{"compound": "Zn0.8125Mg0.1875Se0.4375Te0.5625/Al0.6875Ga0.3125As0.375Sb0.625 on InP(110)", "method": "HSE06 + spin-orbit coupling", "remark": "this method failed a lab check: barrier for electrons", "electron barrier from the first layer into the second [eV]": 0.127}
{"compound": "LiNbIrAl", "space_group": "F-43m", "method": "DFT-PBEsol", "volume [Å³ per atom]": 14}
{"compound": "KAg₂PS₄", "space_group": "I4̄2m", "system": "hole transport", "method": "r2SCAN + spin-orbit coupling", "highest power factor over relaxation time (with a coefficient of at least 100 microvolt per K, 300 K) [×10¹⁰ W/(m K² s)]": 3.1}
{"compound": "Ba₃Pd₂Bi₄", "space_group": "C2/m", "method": "r2SCAN+rVV10", "electrons per atom (filled shells, Bi 6p)": 4.0, "band centre from the Fermi level (filled shells, Bi 6p) [eV]": -2.41}
{"compound": "Ta₂Rh₅Ni", "space_group": "Pbam", "system": "neutral vacancy on the Rh sublattice (V_Rh) (site 3 of 3), 32-atom supercell, referenced to the pure elements", "method": "DFT-HSE06", "remark": "doubtful: it includes the strain energy of another functional's geometry", "formation energy [eV]": 3.0}
{"compound": "GdSi2 on Si(110)", "expt.": "GdSi2 on Si: Schottky barrier for electrons 0.37 eV (n-type Si, not corrected for image force, I-V), Schottky barrier for holes 0.67 eV (single crystal, film, (100) face, epitaxial orthorhombic GdSi2)", "method": "r2SCAN with HSE06 band edges", "remark": "this method failed its lab check; 4f levels left out", "electron barrier [eV]": 0.76, "hole barrier [eV]": 0.35}
{"compound": "rock-salt RbCl", "space_group": "Fm-3m", "method": "r2SCAN+rVV10", "nearest neighbours (Rb–Cl) [Å]": 3.27}
{"compound": "Ca₂SeAt₂", "space_group": "R3̄m", "method": "r2SCAN + spin-orbit coupling", "valence spin splitting [meV]": 0.00, "valence spin splitting coefficient α [eV Å]": 0.00, "conduction spin splitting [meV]": 0.00, "conduction spin splitting coefficient α [eV Å]": 0.00}
{"compound": "TlMnH₂Cl₈", "space_group": "C2/m", "method": "r2SCAN+U+rVV10 shifted to the HSE06 gap", "theoretical onset above band gap [eV]": 0.41, "onset of direct absorption at 10 per μm [eV]": 3.02, "direct absorption at 589 nm [per μm]": 0.00, "efficiency of an ideal solar cell 0.5 μm thick by direct absorption [%]": 10.0}
{"compound": "RhZn₂Ge", "space_group": "P6₃/mmc", "method": "DFT-r2SCAN", "reflectance (450 nm) [%]": 53, "reflectance (550 nm) [%]": 50, "reflectance (633 nm) [%]": 47, "reflectance (650 nm) [%]": 47}
{"compound": "MgIrCu", "space_group": "Imma", "method": "DFT-PBEsol", "volume [Å³ per atom]": 15}
{"compound": "BaAl₂ZrO₆", "space_group": "I4̄2m", "method": "DFT-PBEsol", "theoretical smallest direct gap [eV]": 3.034}